Simulation summary

crystal & symmetry & theory & result \\
\hline
Al$_{8}$Fe$_{4}$Gd & #139 & DFT-r2SCAN & principal component of the electric field gradient at the gadolinium site 8.12 ×10²¹ V/m²; Gd quadrupolar asymmetry parameter η$_{Q}$ 0.00; absolute value of the nuclear quadrupole coupling constant of gadolinium 249 MHz; highest zero-field quadrupole resonance frequency of the Gd nuclei 125 MHz; principal component of the electric field gradient at the iron site -2.19 ×10²¹ V/m²; Fe quadrupolar asymmetry parameter η$_{Q}$ 0.24 \\
Al$_{5}$Cr & #167 & DFT-r2SCAN & principal component of the electric field gradient at the chromium site 2.00 ×10²¹ V/m²; Cr quadrupolar asymmetry parameter η$_{Q}$ 0.00; absolute value of the nuclear quadrupole coupling constant of chromium 7.26 MHz; highest zero-field quadrupole resonance frequency of the Cr nuclei 3.63 MHz \\
Sr4AsS2 & Cmcm & r²SCAN+rVV10 & principal component of the electric field gradient at the arsenic site -9.65 ×10²¹ V/m²; As quadrupolar asymmetry parameter η$_{Q}$ 0.88; absolute value of the nuclear quadrupole coupling constant of arsenic 72.6 MHz; highest zero-field quadrupole resonance frequency of the As nuclei 40.7 MHz; principal component of the electric field gradient at the sulfur site 0.45 ×10²¹ V/m²; S quadrupolar asymmetry parameter η$_{Q}$ 0.54 \\
CoF$_{4}$FrO$_{2}$Ta & #5 & r²SCAN+U & principal component of the electric field gradient at the cobalt site 8.37 ×10²¹ V/m²; Co quadrupolar asymmetry parameter η$_{Q}$ 0.88; absolute value of the nuclear quadrupole coupling constant of cobalt 85.1 MHz; highest zero-field quadrupole resonance frequency of the Co nuclei 16.7 MHz; principal component of the electric field gradient at the tantalum site 31.8 ×10²¹ V/m²; Ta quadrupolar asymmetry parameter η$_{Q}$ 0.78 \\
CoMn$_{3}$Ni$_{2}$O$_{24}$P$_{6}$ & #1 & r²SCAN+U & principal component of the electric field gradient at the cobalt site 17.9 ×10²¹ V/m²; Co quadrupolar asymmetry parameter η$_{Q}$ 0.95; absolute value of the nuclear quadrupole coupling constant of cobalt 182 MHz; highest zero-field quadrupole resonance frequency of the Co nuclei 35.1 MHz \\
Ag$_{2}$Cr$_{2}$MnS$_{6}$ & #12 & DFT-r2SCAN & principal component of the electric field gradient at the silver site -20.2 ×10²¹ V/m²; Ag quadrupolar asymmetry parameter η$_{Q}$ 0.04; principal component of the electric field gradient at the manganese site -1.96 ×10²¹ V/m²; Mn quadrupolar asymmetry parameter η$_{Q}$ 0.49; absolute value of the nuclear quadrupole coupling constant of manganese 15.6 MHz; highest zero-field quadrupole resonance frequency of the Mn nuclei 4.50 MHz \\
Ba2Ag2HfSe5 & C2/m & r²SCAN+rVV10 & principal component of the electric field gradient at the silver site 7.15 ×10²¹ V/m²; Ag quadrupolar asymmetry parameter η$_{Q}$ 0.44; principal component of the electric field gradient at the barium site -5.77 ×10²¹ V/m²; Ba quadrupolar asymmetry parameter η$_{Q}$ 0.89; absolute value of the nuclear quadrupole coupling constant of barium 32.9 MHz; highest zero-field quadrupole resonance frequency of the Ba nuclei 18.5 MHz \\
CsLiHgCl4 & P21/m & r²SCAN+rVV10 & principal component of the electric field gradient at the cesium site -3.00 ×10²¹ V/m²; Cs quadrupolar asymmetry parameter η$_{Q}$ 0.07; absolute value of the nuclear quadrupole coupling constant of cesium 0.249 MHz; highest zero-field quadrupole resonance frequency of the Cs nuclei 0.053 MHz; Li quadrupolar asymmetry parameter η$_{Q}$ 0.31 \\
Rb2K3InPb8 & R-3m & DFT-r2SCAN & principal component of the electric field gradient at the rubidium site 1.79 ×10²¹ V/m²; Rb quadrupolar asymmetry parameter η$_{Q}$ 0.00; absolute value of the nuclear quadrupole coupling constant of rubidium 5.78 MHz; highest zero-field quadrupole resonance frequency of the Rb nuclei 2.89 MHz; principal component of the electric field gradient at the indium site -11.2 ×10²¹ V/m²; In quadrupolar asymmetry parameter η$_{Q}$ 0.00 \\
CuInSe$_{3}$Ti & #63 & DFT-r2SCAN & principal component of the electric field gradient at the copper site -0.24 ×10²¹ V/m²; Cu quadrupolar asymmetry parameter η$_{Q}$ 0.74; absolute value of the nuclear quadrupole coupling constant of copper 1.28 MHz; highest zero-field quadrupole resonance frequency of the Cu nuclei 0.695 MHz; principal component of the electric field gradient at the indium site -1.55 ×10²¹ V/m²; In quadrupolar asymmetry parameter η$_{Q}$ 0.03 \\
AgBr$_{6}$CsSe & #149 & r²SCAN+rVV10 & principal component of the electric field gradient at the cesium site -5.45 ×10²¹ V/m²; Cs quadrupolar asymmetry parameter η$_{Q}$ 0.00; absolute value of the nuclear quadrupole coupling constant of cesium 0.452 MHz; highest zero-field quadrupole resonance frequency of the Cs nuclei 0.097 MHz; principal component of the electric field gradient at the silver site 1.67 ×10²¹ V/m²; Ag quadrupolar asymmetry parameter η$_{Q}$ 0.00 \\
C4H12F6N2Si & C2/c & r²SCAN+rVV10 & principal component of the electric field gradient at the nitrogen site -2.19 ×10²¹ V/m²; N quadrupolar asymmetry parameter η$_{Q}$ 0.83; absolute value of the nuclear quadrupole coupling constant of nitrogen 1.08 MHz; highest zero-field quadrupole resonance frequency of the N nuclei 1.04 MHz; principal component of the electric field gradient at the silicon site 0.92 ×10²¹ V/m²; Si quadrupolar asymmetry parameter η$_{Q}$ 0.05 \\
Sc4Mg5Zr4 & I4/m & DFT-r2SCAN & principal component of the electric field gradient at the scandium site 1.00 ×10²¹ V/m²; Sc quadrupolar asymmetry parameter η$_{Q}$ 0.97; absolute value of the nuclear quadrupole coupling constant of scandium 5.35 MHz; highest zero-field quadrupole resonance frequency of the Sc nuclei 1.03 MHz; principal component of the electric field gradient at the zirconium site 4.76 ×10²¹ V/m²; Zr quadrupolar asymmetry parameter η$_{Q}$ 0.71 \\
MnO$_{6}$P$_{2}$ & #15 & r²SCAN+U & principal component of the electric field gradient at the manganese site -2.47 ×10²¹ V/m²; Mn quadrupolar asymmetry parameter η$_{Q}$ 0.67; absolute value of the nuclear quadrupole coupling constant of manganese 19.7 MHz; highest zero-field quadrupole resonance frequency of the Mn nuclei 5.50 MHz; principal component of the electric field gradient at the phosphorus site -7.49 ×10²¹ V/m²; P quadrupolar asymmetry parameter η$_{Q}$ 0.31 \\
Ir$_{3}$K$_{4}$RhS$_{8}$ & #166 & DFT-r2SCAN & principal component of the electric field gradient at the rhodium site 2.91 ×10²¹ V/m²; Rh quadrupolar asymmetry parameter η$_{Q}$ 0.00 \\
Au$_{4}$LaScZn$_{2}$ & #166 & DFT-r2SCAN & principal component of the electric field gradient at the lanthanum site -4.36 ×10²¹ V/m²; La quadrupolar asymmetry parameter η$_{Q}$ 0.00; absolute value of the nuclear quadrupole coupling constant of lanthanum 21.7 MHz; highest zero-field quadrupole resonance frequency of the La nuclei 4.65 MHz; principal component of the electric field gradient at the scandium site 0.07 ×10²¹ V/m²; Sc quadrupolar asymmetry parameter η$_{Q}$ 0.00 \\
B20 GaPd & - & DFT-r2SCAN & principal component of the electric field gradient at the gallium site -5.89 ×10²¹ V/m²; Ga quadrupolar asymmetry parameter η$_{Q}$ 0.00; absolute value of the nuclear quadrupole coupling constant of gallium 24.4 MHz; highest zero-field quadrupole resonance frequency of the Ga nuclei 12.2 MHz \\
Al$_{4}$Ba$_{2}$SnZn$_{3}$ & #115 & DFT-r2SCAN & principal component of the electric field gradient at the barium site -4.05 ×10²¹ V/m²; Ba quadrupolar asymmetry parameter η$_{Q}$ 0.93; absolute value of the nuclear quadrupole coupling constant of barium 23.1 MHz; highest zero-field quadrupole resonance frequency of the Ba nuclei 13.1 MHz; principal component of the electric field gradient at the tin site -12.2 ×10²¹ V/m²; Sn quadrupolar asymmetry parameter η$_{Q}$ 0.00 \\
CoLa$_{4}$Mg & #216 & DFT-r2SCAN & principal component of the electric field gradient at the magnesium site -0.09 ×10²¹ V/m²; Mg quadrupolar asymmetry parameter η$_{Q}$ 0.00; absolute value of the nuclear quadrupole coupling constant of magnesium 0.426 MHz; highest zero-field quadrupole resonance frequency of the Mg nuclei 0.128 MHz; principal component of the electric field gradient at the cobalt site 4.94 ×10²¹ V/m²; Co quadrupolar asymmetry parameter η$_{Q}$ 0.00 \\
AcLiO$_{5}$Te & #15 & DFT-r2SCAN & principal component of the electric field gradient at the tellurium site 19.3 ×10²¹ V/m²; Te quadrupolar asymmetry parameter η$_{Q}$ 0.02 \\
Ge$_{4}$Mo$_{3}$Y$_{2}$ & #14 & DFT-r2SCAN & principal component of the electric field gradient at the yttrium site 2.37 ×10²¹ V/m²; Y quadrupolar asymmetry parameter η$_{Q}$ 0.72 \\
Br$_{9}$CdCs$_{3}$Ge$_{2}$ & #164 & r²SCAN+rVV10 & principal component of the electric field gradient at the cadmium site -0.056 ×10²¹ V/m²; Cd quadrupolar asymmetry parameter η$_{Q}$ 0.00; principal component of the electric field gradient at the germanium site -0.087 ×10²¹ V/m²; Ge quadrupolar asymmetry parameter η$_{Q}$ 0.00; absolute value of the nuclear quadrupole coupling constant of germanium 0.414 MHz; highest zero-field quadrupole resonance frequency of the Ge nuclei 0.069 MHz \\
Ir$_{3}$Rh$_{2}$Y & #191 & DFT-r2SCAN & principal component of the electric field gradient at the yttrium site 7.29 ×10²¹ V/m²; Y quadrupolar asymmetry parameter η$_{Q}$ 0.00; Rh quadrupolar asymmetry parameter η$_{Q}$ 0.00 \\
CoMg$_{2}$P$_{2}$Ru & #72 & DFT-r2SCAN & principal component of the electric field gradient at the magnesium site -1.64 ×10²¹ V/m²; Mg quadrupolar asymmetry parameter η$_{Q}$ 0.12; absolute value of the nuclear quadrupole coupling constant of magnesium 7.90 MHz; highest zero-field quadrupole resonance frequency of the Mg nuclei 2.36 MHz; principal component of the electric field gradient at the cobalt site -1.92 ×10²¹ V/m²; Co quadrupolar asymmetry parameter η$_{Q}$ 0.69 \\